First-principles data

* Rb2K3AgO2Te [Pmm2], +3% biaxial strain in the (100) plane: r2SCAN meta-GGA computed band gap 1.66 eV
* Ag2CoI4 [I-42m]: r2SCAN+U+rVV10 hole eff. mass (ab plane) 1.4 m_e, hole effective mass along [001] 4.9 m_e
* WZnO3F2 [Cmcm], Li_{Zn}: HSE06 hybrid DFT (remark: further charges may be stable) acceptor level (0/1−) above Ev 1.02 eV, acceptor level (0/1−) below Ec 4.02 eV
* LaVP2O8 [C2], at T = 300 K: r2SCAN+U median phonon mean free path for heat conduction 12 nm, median speed of heat-carrying phonons 3.0 km s⁻¹, median relaxation time of heat-carrying phonons 4.3 ps